With optB86b-vdW, we obtain for Cs4CdAsP [R3m] a cell volume (hexagonal axes) of 952.2 Å³ and a number of atoms in the cell of 21.
Calculations on In₂Ag₄Cu₂Au [Cm, no. 8] with GGA-PBEsol yield a cell volume (Z = 2) of 297.0 Å³.
Calculations on TaCo2Al [P4/mmm] with GGA-PBE yield a cell volume of 51.56 Å³ and a number of formula units Z of 1.
Calculations on Bi₄Pt₄Li₅ [P4̄3m, no. 215] with r²SCAN+rVV10 yield a cell volume (13 atoms) of 255.4 Å³.